We ran r2SCAN+U on Hg₂Be₂V₂F₁₃ (P1̄, triclinic) (remark: the magnetic order is undecided) and found that its net magnetic moment is 3.00 μB/formula unit. When AgMgGaF₆ (Imma, orthorhombic) is calculated with r²SCAN, the net magnetic moment is 0.00 μB/formula unit. When Nd₂BiO₂ (I4/mmm, tetragonal) is calculated with GGA-PBEsol (remark: other calculations of this phase find no net moment), the net magnetic moment is 6.14 μB/formula unit. We ran r²SCAN on InGaTa4Te4 (P2/m) and found that its net magnetic moment is 0.00 μB/formula unit. We ran r²SCAN on antifluorite magnesium germanide (Fm3̄m, cubic) and found that its net magnetic moment is 0.00 μB/formula unit. When Fe₂AlGe (Pm3̄m, cubic) is calculated with r²SCAN, the net magnetic moment is 0.8 μB/formula unit. We ran r²SCAN on Mn2Pd6B (Fm-3m) and found that its net magnetic moment is 9.38 μB/formula unit. When Gd(SO4)F (Pnma) is calculated with r²SCAN, the net magnetic moment is 0.00 μB/formula unit.